First-principles data

According to r2SCAN + SOC, hexagonal Sr3SbN (P63/mmc) has a Seebeck coefficient Sa of the undoped material at 600 K of -73 μV/K, a Seebeck coefficient Sa of the undoped material at 900 K of -98 μV/K, a Seebeck coefficient along c at zero doping and T = 600 K of 333 μV/K and a Seebeck coefficient along c at zero doping and T = 900 K of 167 μV/K. At the r2SCAN with HSE06's opening level, a-SiO2/largely crystalline HfO2 with a dipole layer of mixed oxide, 75% Sn plus 25% Ti (remark: a learned potential made the glass) shows a computed slab band-gap energy of 3.690 eV. According to r2SCAN+U, trigonal GdAg2CrO4 (P-3m1) has an average gadolinium spin moment with its induced spin polarisation included of 7 Bohr magnetons and an average chromium spin moment with its induced spin polarisation included of 3 Bohr magnetons. At the r2SCAN+rVV10 with HSE06 band edges level, the cubic BaSe (100)/L-Mg2NF (001) heterojunction shows a valence band lineup (BaSe measured from Mg2NF) of -0.0212 eV and a conduction band lineup (BaSe measured from Mg2NF) of -1.03 eV. At the r2SCAN + SOC level, monoclinic BaCoWO6 (C2) shows a magnetocrystalline anisotropy K of 0.26 MJ/m³ and a MAE of 0.21 meV per magnetic atom. At the r2SCAN+D3(BJ) level, rhombohedral Sn2GeSe6 (R-3) shows a lowest q = 0 optical phonon frequency ν_opt (minus sign if imaginary) of 60.35 cm-1. At the r2SCAN level, orthorhombic Y2Mg (Cmcm) shows an electronic density of states at the Fermi level N(EF) of 1.00 per eV per atom. At the r2SCAN level, Ru2BC (P-6m2) (1 + 1 superlattice) shows a calculated density of 9.404 g/cc, an average nearest-neighbor distance of 2.151 Å, a cell length a of 2.890 Å, a length of lattice vector c of 5.494 Å, a mean interatomic distance between boron and its 6 nearest neighbouring atoms of 2.181 Å and a mean interatomic distance between carbon and its 6 nearest neighbouring atoms of 2.141 Å. At the r2SCAN + SOC level, Li2TaNbSe4 (P-6m2) shows a spin-orbit-induced spin splitting in the valence band of 0.00 meV and a conduction-band spin splitting of 23 meV. According to HSE06, the point defect Vac_S in rhombohedral CdGaPS (R3m) has a trap level Et − Ev (2+/0) of 0.62 eV and a trap depth Ec − Et (2+/0) of 1.51 eV. According to r2SCAN+rVV10, triclinic C13H17NO3 (P-1) has a 45 component of the elastic stiffness tensor in Voigt notation of 3.9 GPa, a 46 component of the elastic stiffness tensor in Voigt notation of 2.3 GPa and a 56 component of the elastic stiffness tensor in Voigt notation of 4.3 GPa. According to HSE06, tetragonal Cu4As (I4/m) has a formation energy per atom of -0.01 eV per atom. According to PET-OMat-S (machine-learned potential), Cr3Si (Pm-3n) (-2.4% biaxial strain in the (110) plane) has a lowest q = 0 optical phonon frequency ν_opt (minus sign if imaginary) of 214.6 cm-1. According to r2SCAN+U, trigonal PaNbMoO6 (P-31c) has a Mo 4d PDOS per atom integrated over occupied states of 4.0, a mean energy of the filled molybdenum 4d states measured from the valence band edge of -4.28 eV, an O 2p PDOS per atom integrated over occupied states of 4.8 and a mean energy of the filled oxygen 2p states measured from the valence band edge of -5.25 eV. According to r2SCAN, monoclinic LuBiO4 (P21/c) (remark: without LO-TO splitting) has a highest Γ-point phonon frequency of 673 cm-1. According to r2SCAN+rVV10, orthorhombic CsPrZnSeS2 (Cmcm) has a calculated density of 4.40 g/cc and an energy relative to competing phases of 17 meV/atom. At the HSE06 level, rhombohedral ZnMnGeO4 (R-3) shows a maximum atomic magnetic moment μ_max of 4.08 Bohr magnetons, a magnetic polarization J of 0.00 T and an E(lowest non-FM order) − E(FM) of -39 meV per magnetic atom. At the PBEsol level, hcp rhodium (remark: without LO-TO splitting) shows a highest Γ-point phonon frequency of 253 cm-1. According to r2SCAN, monoclinic CsTlBe2F8 (C2/m) has an E_above_hull of 29 meV/atom, a cohesive energy of 4.39 eV per atom, a calculated density of 4.29 g/cc and an E_form (SOC) of -2.926 eV per atom. According to r2SCAN+U, monoclinic nickel cobalt cyclotetraphosphate (C2/c) (at 300 kelvin) has a phonon thermal conductivity along the a axis of 1.7 W/mK, a lattice contribution to the b-axis thermal conductivity of 2.0 W/mK and a lattice thermal conductivity along the c axis of 1.9 W/mK. According to r2SCAN, monoclinic Ag3FeV2O8 (C2/c) has a calculated density of 5.65 g/cc, an energy relative to competing phases of 0 meV/atom and a cohesive energy of 4.89 eV per atom. According to r2SCAN, monoclinic Cu3Au8 (C2/m) has a volume per atom of 16.0 Å^3/atom. According to r2SCAN+rVV10 with HSE06 band edges, a cubic RuAl (111) contact to cubic ZnS (111)A, coincidence cell 3 (remark: this method failed a lab check: a barrier's change between two metals on one substrate) has an electron injection barrier of 1.23 eV and a hole injection barrier of 2.17 eV. According to r2SCAN, monoclinic silver antimony selenide (C2/c) has a mean Bader effective charge QB of Ag of 0.41 e, a mean Bader effective charge QB of Sb of 0.96 e and a mean Bader effective charge QB of Se of -0.69 e. At the PBEsol level, cubic Cr2AgS4 (Fd-3m) (↑↑ spin arrangement) shows a computed E_gap of 0.00 eV. According to r2SCAN, rhombohedral Na3MnIn3S8 (R-3m) has a conduction-band effective mass of 1.90 mₑ. According to r2SCAN, trigonal LaCu3S3 (P-31m) has a 11 component of the elastic stiffness tensor in Voigt notation of 137 GPa, a 12 component of the elastic stiffness tensor in Voigt notation of 53.6 GPa, a 13 component of the elastic stiffness tensor in Voigt notation of 50.2 GPa, a 33 component of the elastic stiffness tensor in Voigt notation of 150 GPa, a 44 component of the elastic stiffness tensor in Voigt notation of 23.9 GPa and a 15 component of the elastic stiffness tensor in Voigt notation of -10.3 GPa. According to r2SCAN + SOC, Sr2ZnZrS5 (Cmc21) (remark: The undoped crystal's own electrons and holes change the coefficient by 10 μV/K or more up to 10¹⁸ per cm³ at 900 K, and the second set's often at heavier doping and lower temperature too. Those values hang on the gap, and on giving electrons and holes the same relaxation time. r2SCAN usually makes a gap too narrow. HSE06 gives these bands a gap of 1.73 eV) has a number density of carriers of each sign without doping at 600 K of 9e+14 cm⁻³ and a number density of carriers of each sign without doping at 900 K of 9.3e+16 cm⁻³. At the PBE0 level, C on Al's site next to Zr on Al's site in alpha-Al2O3 (R-3c) (remark: C_Al–Zr_Al(-3) has rearranged away from the named sites; the host may rearrange around C_Al–Zr_Al(-3); C_Al–Zr_Al(-4) has rearranged away from the named sites; the host may rearrange around C_Al–Zr_Al(-4)) shows a trap level Et − Ev (3−/4−) of 6.55 eV. According to r2SCAN, tetragonal SrAg2Te2 (I4/mmm) has a formation energy per atom of -0.80 eV per atom. At the r2SCAN+rVV10 level, the InSe monolayer/Ti (10-11) interface (remark: the sheet didn't stay whole) shows an energy per unit area to separate the interface into unrelaxed slabs of 4.91 J/m2, an interlayer spacing at the contact of 1.39 Å, a work function Φ of the contact of 4.05 eV and a vacuum level shift on adding the 2D layer of 1.04 eV. At the r2SCAN with HSE06 band edges level, the point defect Vac_Zn in orthorhombic zinc silicon nitride (remark: further charges may be stable) shows a number of unpaired spins in charge state 0 of 2, a number of unpaired spins in charge state -1 of 1 and a number of unpaired spins in charge state -2 of 0.00.